DFT results

r2SCAN gives Cr$_{2}$MnPd$_{9}$ (P4/mmm) a cell volume V (12 atoms) of 177.4 Å³ and a volume per atom of 14.78 Å³. MACE-MPA-0 (machine-learned potential) gives PtPdCo$_{2}$Ge$_{4}$ (Pm) a unit cell volume (8 atoms) of 119.4 Å³. r2SCAN predicts that Ca$_{4}$Bi$_{2}$O (I4/mmm) has a volume of the conventional unit cell of 371.7 Å³ and a number of formula units Z of 2. r2SCAN+U gives Li$_{2}$Ni$_{5}$MnO$_{8}$ (Cmcm) a unit cell volume (128 atoms) of 1143 Å³. r2SCAN predicts that double perovskite Cs$_{2}$NaInBr$_{6}$ has a unit cell volume (40 atoms) of 1395 Å³. r2SCAN gives LiRhH$_{3}$ (Pm$\bar{3}$m) a unit cell volume (5 atoms) of 39.25 Å³. PET-OMAD-S (machine-learned potential) gives Cu3SbTe4 (I-42m) a unit cell volume of 437.7 Å³ and a number of formula units Z of 2. SCAN+rVV10 predicts that BaIr$_{2}$P$_{2}$ (I4/mmm) has a cell volume V (10 atoms) of 193.9 Å³. HSE06 gives PtSi$_{2}$O$_{5}$ (Pnma) a conventional cell volume (Z = 4) of 525.1 Å³. SevenNet-l3i5 (machine-learned potential) gives CaNi$_{2}$P$_{4}$ (Fddd) a unit-cell volume of 916.8 Å³, a number of formula units Z of 8 and a volume per atom of 16.37 Å³. PBE predicts that ordered In$_{0.5}$Ga$_{0.5}$P$_{0.5}$As$_{0.5}$ (Cm) has a unit-cell volume of 399.4 Å³ and a number of atoms in the cell of 16. MACE-MPA-0 (machine-learned potential) predicts that hcp manganese has a conventional cell volume (2 atoms) of 21.99 Å³. PET-OMat-S (machine-learned potential) gives BiSbSe3 (P21/m) a cell volume V (Z = 2) of 315.5 Å³ and a volume per atom of 31.55 Å³. PBEsol gives Pt2PdGe (Fmmm) a volume of the conventional unit cell (Z = 8) of 474.5 Å³. PET-OMAD-S (machine-learned potential) gives theta-alumina a cell volume V of 188.7 Å³ and a number of atoms in the cell of 20. PET-OMAD-S (machine-learned potential) predicts that CaBeSbH (P3m1) has a cell volume of 66.75 Å³ and a number of atoms in the cell of 4. HSE06 gives La$_{3}$WO$_{7}$ (Pnma) a volume of the conventional unit cell of 656.9 Å³ and a number of formula units Z of 4. r2SCAN predicts that ZrTa$_{3}$Fe$_{8}$ (R3m) has a unit cell volume (hexagonal axes, 36 atoms) of 495.7 Å³. MACE-MPA-0+D3(BJ) (machine-learned potential) gives BaNb2O6 (Pbam) a unit-cell volume (Z = 2) of 256.4 Å³. PET-OMat-S (machine-learned potential) gives half-Heusler LuPtBi a unit cell volume (Z = 4) of 295.9 Å³. PBEsol gives SnZn$_{5}$Se$_{2}$Te$_{4}$ (P3m1) a unit cell volume (Z = 1) of 333.9 Å³ and a volume per atom of 27.83 Å³. PBEsol predicts that MoSSe (Pnma) has a volume of the conventional unit cell of 203.0 Å³, a number of formula units Z of 4 and a volume per atom of 16.92 Å³. HSE06 gives alumotantite (aluminum tantalate) a conventional cell volume (Z = 4) of 239.3 Å³. r2SCAN+U predicts that Cu$_{2}$NiO$_{3}$ (P$\bar{1}$) has a volume of the conventional unit cell of 598.2 Å³ and a number of atoms in the cell of 60. rev-vdW-DF2 predicts that Sn$_{2}$TiTe$_{2}$Se$_{4}$ (C2/m) has a unit cell volume (Z = 2) of 482.0 Å³. PBEsol predicts that GaAl$_{6}$P$_{2}$As$_{5}$ (Imm2) has a unit-cell volume (Z = 2) of 620.4 Å³. r2SCAN+rVV10 predicts that LuAlCl$_{6}$ (C2) has a cell volume V of 401.4 Å³ and a number of atoms in the cell of 16. r2SCAN gives NiGeSe (Pca2$_{1}$) a unit cell volume of 195.0 Å³, a number of formula units Z of 4 and a volume per atom of 16.25 Å³. HSE06+D3 gives Sb$_{2}$SnTe$_{4}$Se (P1) a cell volume of 299.6 Å³ and a number of atoms in the cell of 8. r2SCAN+D3(BJ) predicts that NbWSe$_{3}$Te (P3m1) has a unit-cell volume of 134.4 Å³ and a number of formula units Z of 1. r2SCAN+rVV10 predicts that Cs$_{2}$Be$_{17}$NiHf$_{18}$SnTe$_{17}$ (C2) has a unit-cell volume of 2808 Å³ and a number of formula units Z of 2. PBEsol predicts that Mg$_{2}$Cd$_{4}$Se$_{3}$S$_{2}$Te (Cm) has a conventional cell volume (24 atoms) of 655.6 Å³.